In4Mg3Sr2 [Cmce] was studied in r2SCAN, where its CIE 1976 lightness equals 85, its a* value equals 1, its b* equals 3 and its C* (CIELAB color) equals 3.
Within r2SCAN, CoPZr [P63/mmc] is found to have a CIE 1976 lightness of 71, an a* value of 3, a b* of 6 and a C* (CIELAB color) of 6.
N6Nb5 [P63/mcm] was studied in r2SCAN, where its CIE 1976 lightness equals 75, its a* value equals -1, its b* equals 3 and its C* (CIELAB color) equals 3.
AlFeZr [Imma] was studied in r2SCAN, where its CIE 1976 lightness equals 78, its a* value equals 0.00, its b* equals 4 and its C* (CIELAB color) equals 4.
Within r2SCAN+rVV10, La4PtAsTe2 [P2/m] is found to have a CIE 1976 lightness of 60, an a* value of -3, a b* of -5 and a C* (CIELAB color) of 5.
La5PTe4 [I4/mmm] was studied in r2SCAN+rVV10, where its CIE 1976 lightness equals 50, its a* value equals -4, its b* equals -5 and its C* (CIELAB color) equals 6.
Within r2SCAN, CaMg3 [Cmcm] is found to have a CIE 1976 lightness of 92, an a* value of -2, a b* of 4 and a C* (CIELAB color) of 4.
Within r2SCAN, ScZn2In [P4/mmm] is found to have a CIE 1976 lightness of 78, an a* value of 0.00, a b* of -1 and a C* (CIELAB color) of 1.